crystal & symmetry & theory & result \\
\hline
HfNiSi & F-43m & r2SCAN shifted to the HSE06 gap & refractive index at long wavelengths 4.11; electronic permittivity 16.9; refractive index at 589 nm 5.65; onset of direct absorption at 1 per μm 1.62 eV; computed onset above band gap 0.73 eV; onset of direct absorption at 10 per μm 1.80 eV \\
Nb₂MoO₆ & C2/m & r2SCAN+U shifted to the HSE06 gap & refractive index at long wavelengths 3.49; electronic permittivity 12.2; refractive index at 589 nm 2.62; birefringence at long wavelengths 1.528; birefringence at 589 nm 0.899; onset of direct absorption at 1 per μm 0.81 eV \\